Zn<sub>2</sub>SeF<sub>2</sub> [P-4m2] / r2SCAN+rVV10 / energy of formation: -1.60 eV/atom
Ga<sub>3</sub>BN<sub>3</sub>As [P3m1] / r2SCAN-L / energy of formation: -0.16 eV/atom
WLaSrBaO<sub>6</sub> [P-1] / r2SCAN+U / rms displacement along one axis at 0 K (Ba): 0.038 Å / rms displacement along one axis at 0 K (Sr): 0.047 Å / rms displacement along one axis at 0 K (La): 0.033 Å / rms displacement along one axis at 0 K (W): 0.027 Å / rms displacement along one axis at 0 K (O): 0.064 Å
SnPt<sub>6</sub>Ba<sub>2</sub>B [R-3m] / r2SCAN meta-GGA / states at Fermi level with spin-orbit coupling: 0.27 per eV per atom
Zn4V2O9 [P21], Zn vacancy, site 2a at 0.26 0.38 0.74 / r2SCAN with HSE06 band edges (remark: further charges may be stable) / unpaired electrons (charge +2): 2 / unpaired electrons (charge 0): 0.00 / unpaired electrons (charge -2): 0.00
Ca2MnZn3Ge4 [P-4m2] / r2SCAN meta-GGA / nearest neighbours (Zn–Ge): 2.42 Å / nearest neighbours (Mn–Ge): 2.57 Å / nearest neighbours (Ca–Ge): 3.22 Å
ZnCdTeSe [I2<sub>1</sub>2<sub>1</sub>2<sub>1</sub>], T = 300 K / r2SCAN+rVV10 / frequency below which heat is carried in 100 nm grains (50%): 37 cm-1 / frequency below which heat is carried in 100 nm grains (90%): 98 cm-1
C13H9NO3 [P-1] / r2SCAN+rVV10 shifted to the HSE06 gap / calculated onset above band gap: 0.00 eV / onset of direct absorption at 10 per μm: 3.22 eV / direct absorption at 589 nm: 0.00 per μm / efficiency of an ideal solar cell 0.5 μm thick by direct absorption: 2.7 %